Computed values

the study of adsorption in HSE06+D4 (starting from r2SCAN's structures) predicts that the (11-20) surface of rhombohedral BiAlO3 (space group R3c) (slab: large) has an adsorption energy of OH by HSE06+D4 of 1.18 eV.
the study of adsorption in HSE06+D4 (starting from r2SCAN's structures) predicts that bismuth silicon oxide (110) (space group #197) (slab: large) has an adsorption energy of OH by HSE06+D4 of 1.51 eV.
the study of adsorption in HSE06+D4 (starting from r2SCAN's structures) predicts that the (212) surface of Hf7N8 (space group P-1) has an adsorption energy of OH by HSE06+D4 of -1.75 eV.